DFT results

With HSE06, we obtain for the (100) surface of Ga2BN3 [Imm2] (4.4 Å film) an E_vac − E_CBM of 3.7 eV.

Calculations on cubic Ba₆Ni₂₅S₂₇ [Pm3̄m] with r2SCAN yield an imaginary part of the interband dielectric function at 3 eV of 3.3 and an imaginary part of the interband dielectric function at 5 eV of 7.1.

With r2SCAN, we obtain for rhombohedral Hf₂O₁₂P₃Rb [R3̄c] a Rb-projected ⟨ω_ph⟩ of 73 cm-1, a Hf-projected ⟨ω_ph⟩ of 165 cm-1, a P-projected ⟨ω_ph⟩ of 662 cm-1 and an O-projected ⟨ω_ph⟩ of 505 cm-1.

Calculations on Rb on Ac's site in Rb3Ac2BiS6 [C2/m] with r2SCAN+rVV10 with HSE06 band edges (remark: further charges may be stable) yield a (1-/2-) defect level above the top of the valence band of 0.83 eV and a (1-/2-) defect level below the bottom of the conduction band of 2.93 eV.

With r2SCAN+U, we obtain for monoclinic CrNO₅Ta₂ [P2₁] a mean atomic volume of 11 Å^3/atom.

With r2SCAN, we obtain for orthorhombic HfPSe [Immm] an imaginary part of the interband dielectric function at 0.5 eV of 27, an imaginary part of the interband dielectric function at 0.75 eV of 16, an imaginary part of the interband dielectric function at 1 eV of 9.1, an imaginary part of the interband dielectric function at 1.25 eV of 6.1, an imaginary part of the interband dielectric function at 1.5 eV of 5.2 and an imaginary part of the interband dielectric function at 2 eV of 5.7.

With r2SCAN+rVV10, we obtain for Cs2HgSnS4 [C2/c] an equilibrium crystal shape (ECS) elongation of 1.02, an equilibrium crystal shape (ECS) flatness of 1.27, a Wulff area fraction of the main facet family of 21 %, a mean specific surface energy of the Wulff polyhedron of 0.30 J/m2, a formation energy ΔE_f for a 5 nm crystallite of -0.865 eV/atom and a particle sphericity from the Wulff construction of 0.92.

Calculations on double perovskite AlNbO₆Sr₂(110) with r2SCAN yield a surface energy of 1.5 J/m2.

With r2SCAN, we obtain for tetragonal Hf₄N₁₅Sc₈ZnZr₂(001) [I4/m] a vacuum work function of 2.0 eV.

With r2SCAN, we obtain for tetragonal Co₂CuGe [I4/mmm] a formation energy from the elements of 0.1 eV/atom.

With r2SCAN, we obtain for Hf3ZnIn2 [P4/mmm] an In quadrupolar coupling constant C_Q (absolute value) of 252 MHz and a frequency of the uppermost In NQR line of 42.0 MHz.

With r2SCAN, we obtain for tetragonal Al₅CoCr [P4/mmm] an average partial charge on chromium by Bader partitioning of 0.12 e, an average partial charge on cobalt by Bader partitioning of -3.99 e and an average partial charge on aluminum by Bader partitioning of 0.77 e.